First-principles data

DFT-PBE gives O4WZn (F-43m) a unit cell volume (Z = 4) of 635.0 Å³. DFT-r2SCAN gives Ac4Be3O9 (R32) a volume of the unit cell (hexagonal axes) of 670.6 Å³ and a number of formula units Z of 3. DFT (LDA) gives GeInPt5 (P4/mmm) a unit cell volume of 111.1 Å³ and a number of formula units Z of 1. r²SCAN+rVV10 gives Hg3O2(BF4)I2 (P21/c) a unit cell volume (Z = 4) of 935.5 Å³. DFT-PBEsol gives NiPtSi2 (Pmn21) a unit cell volume of 107.5 Å³ and a number of formula units Z of 2. DFT-HSE06 predicts that Ga2MgY3 (P4/mmm) has a unit-cell volume (Z = 1) of 144.8 Å³. HSE12s gives Cu2Fe3Ni3 (Cmmm) (remark: doubtful: the cell isn't fully relaxed) a unit cell volume of 205.8 Å³, a number of formula units Z of 2 and a volume per atom of 12.86 Å³. PET-OMAD-S (machine-learned potential) predicts that CdCl2 (Pnnm) has a conventional cell volume (Z = 2) of 146.5 Å³ and a volume per atom of 24.42 Å³. MACE-MPA-0 (machine-learned potential) predicts that CaLaPtRh (Amm2) has a conventional cell volume (Z = 2) of 189.9 Å³. DFT-r2SCAN gives W5Al (P4/mmm) a unit cell volume of 94.08 Å³ and a number of atoms in the cell of 6. r²SCAN+rVV10 gives CsORb (C2/m) a unit cell volume (Z = 4) of 357.5 Å³. BEEF-vdW predicts that tetragonal zircon BiVO4 (I41/amd) has a unit cell volume of 359.3 Å³ and a number of atoms in the cell of 24. optB88-vdW gives Mg14CdSb (P-6m2) a volume of the unit cell (16 atoms) of 360.9 Å³. DFT-HSE06 predicts that Ti5W3 (P4/mmm) has a cell volume V of 132.3 Å³ and a number of atoms in the cell of 8. DFT-r2SCAN gives CNTa2 (P-3m1) a unit cell volume (12 atoms) of 130.7 Å³. MACE-MPA-0 (machine-learned potential) predicts that K2HgSeTe (P21/m) has a cell volume of 392.1 Å³ and a number of atoms in the cell of 10.